C<sub>11</sub>H<sub>8</sub>O<sub>4</sub> (No. 2); r2SCAN+rVV10; CBM effective mass: 4.00 mₑ